DFT results

- Al$_3$Pt$_2$La [C2/m]: r²SCAN ΔE$_{hull}$ 20 meV atom⁻¹, cohesive energy (E$_{coh}$) 5.45 eV atom⁻¹, D(E$_F$) 0.45 per eV per atom, bare linear specific-heat coefficient γ$_b$ 6.36 mJ/(mol K²), crystallographic density D$_x$ 8.92 g/cc, formation energy with SOC -1.098 eV atom⁻¹
- SnNiTe [Pmn2$_1$]: r²SCAN ΔE$_{hull}$ 19 meV atom⁻¹, cohesive energy (E$_{coh}$) 3.63 eV atom⁻¹, D(E$_F$) 0.37 per eV per atom, bare linear specific-heat coefficient γ$_b$ 2.64 mJ/(mol K²), crystallographic density D$_x$ 7.82 g/cc, formation energy with SOC -0.231 eV atom⁻¹